First-principles data

| compound | space group | system | functional | result |
|---|---|---|---|---|
| YCrTeO6 | P-31c | neutral Te vacancy, Te-rich | r2SCAN+U | formation energy of the unrelaxed defect 12.63 eV; total magnetic moment change ΔM 2 μ_B |
| hexagonal Fe2O9Se3 | No. 176 | neutral vacant Se site (VSe), selenium chemical potential at its upper limit | r2SCAN+U | formation energy of the unrelaxed defect 8.36 eV; total magnetic moment change ΔM 2 μ_B |
| pabstite (BaO9Si3Sn) | - | neutral vacant Ba site (VBa), barium chemical potential at its upper limit | r²SCAN | formation energy of the unrelaxed defect 12.32 eV; total magnetic moment change ΔM 2 μ_B |
| orthorhombic Cu5Pt6W | No. 65 | neutral vacant Cu site (VCu), copper-rich environment, lattice site 2d at (x, y, z) = (0, 0, 0.5) | r²SCAN | formation energy of the unrelaxed defect 0.95 eV; total magnetic moment change ΔM 0.0 μ_B |
| monoclinic Cu2In2STe3 | No. 5 | neutral vacant In site (VIn), indium chemical potential at its upper limit | r2SCAN+rVV10 | formation energy of the unrelaxed defect 2.79 eV |
| NiAs-type ScTe | P63/mmc | neutral Te vacancy, Te-rich | r2SCAN+rVV10 | formation energy of the unrelaxed defect 4.52 eV |
| A15 SnTa3 | - | neutral vacant Ta site (VTa), tantalum chemical potential at its upper limit | r²SCAN | formation energy of the unrelaxed defect 2.44 eV; total magnetic moment change ΔM 0.0 μ_B |
| orthorhombic Ba3MoN4 | No. 61 | neutral vacant N site (VN), 8c site (0.07, 0.02, 0.35), under N-rich conditions | r²SCAN | formation energy of the unrelaxed defect 3.51 eV; total magnetic moment change ΔM 1 μ_B |
| TaPt2 | Cmcm | neutral Pt vacancy, Pt-rich | r²SCAN | formation energy of the unrelaxed defect 2.56 eV; total magnetic moment change ΔM 0.0 μ_B |
| CoRu3 | P-6m2 | neutral Ru vacancy, site 2h at 1/3 2/3 0.25, Ru-rich | r²SCAN | formation energy of the unrelaxed defect 2.50 eV; total magnetic moment change ΔM 0.4 μ_B |
| Nb5Se4 | I4/m | neutral Nb vacancy, site 8h at 0.3 0.37 0, Nb-rich | r²SCAN | formation energy of the unrelaxed defect 0.48 eV; total magnetic moment change ΔM 0.0 μ_B |
| Cu3(AsO4)2 | P-1 | neutral Cu vacancy, site 1a at 0 0 0, Cu-rich | r²SCAN | formation energy of the unrelaxed defect 4.75 eV; total magnetic moment change ΔM 1 μ_B |
| monoclinic As3SbSe6 | No. 11 | neutral vacant As site (VAs), 2e (0.91, 0.25, 0.15), As-rich environment | r2SCAN+rVV10 | formation energy of the unrelaxed defect 2.52 eV |
| orthorhombic Te2W | No. 31 | neutral vacant W site (VW), lattice site 2a (0 0.59 0.49), μ_W at the W-rich limit | r2SCAN+rVV10 | formation energy of the unrelaxed defect 2.65 eV; total magnetic moment change ΔM 0.0 μ_B |
| hexagonal AlC2Ti3 | No. 194 | neutral vacant Al site (VAl), aluminum chemical potential at its upper limit | r²SCAN | formation energy of the unrelaxed defect 3.01 eV; total magnetic moment change ΔM 0.0 μ_B |
| Bi2Al4O9 | Pbam | neutral Bi vacancy, Bi-rich | r²SCAN | formation energy of the unrelaxed defect 8.75 eV; total magnetic moment change ΔM 1 μ_B |
| tetragonal B2Mo2Ta | No. 127 | neutral vacant B site (VB), boron chemical potential at its upper limit | r²SCAN | formation energy of the unrelaxed defect 1.40 eV; total magnetic moment change ΔM 0.0 μ_B |
| monoclinic La2O4 | No. 12 | neutral vacant O site (VO), O-rich chemical potentials, position 4i, (x, y, z) = (0.43, 0, 0.57) | r²SCAN | formation energy of the unrelaxed defect 1.27 eV; total magnetic moment change ΔM 0.0 μ_B |
| tetragonal B2Fe5Si | No. 140 | neutral vacant Fe site (VFe), lattice site 16l, (x, y, z) = (0.17, 0.67, 0.14), iron-rich environment | r²SCAN | formation energy of the unrelaxed defect 1.99 eV; total magnetic moment change ΔM -3.2 μ_B |
| orthorhombic Ca3N3Nb | No. 63 | neutral vacant Nb site (VNb), niobium chemical potential at its upper limit | r²SCAN | formation energy of the unrelaxed defect 8.73 eV; total magnetic moment change ΔM 1 μ_B |
| L10 NiPt | No. 123 | neutral vacant Pt site (VPt), platinum chemical potential at its upper limit | r²SCAN | formation energy of the unrelaxed defect 2.03 eV |
| α-GaPO4 | P3121 | neutral O vacancy, site 6c at 0.09 0.68 0.27, O-rich | r²SCAN | formation energy of the unrelaxed defect 5.29 eV; total magnetic moment change ΔM 0.0 μ_B |
| PrCr2B6 | Immm | neutral Pr vacancy, Pr-rich | r²SCAN | formation energy of the unrelaxed defect 4.10 eV; change in net magnetisation with 4f moments omitted 0.1 μ_B |
| perovskite SrIrO3 | Pnma | neutral Ir vacancy, Ir-rich | r²SCAN | formation energy of the unrelaxed defect 3.43 eV; total magnetic moment change ΔM 3.3 μ_B |